We ran r2SCAN shifted to the HSE06 gap on SrNbF6 (space group C2) and found that its refractive index n (λ → ∞) is 1.47, its electronic part of the relative permittivity (εel) is 2.17, its refractive index n (λ = 589 nm) is 1.49, its long-wavelength birefringence is 0.019, its 589 nm birefringence is 0.018 and its optical absorption edge at 1 μm⁻¹ (direct transitions only) is 2.49 eV.
We ran r2SCAN on SrCaLa2Rh (space group P4/mmm) and found that its formation energy per atom is -0.3 eV per atom.